Simulation summary

DFT (r2SCAN) run on PuNpK2O6 (space group Fm-3m, no. 225) finished: volume = 15.7 Å³ per atom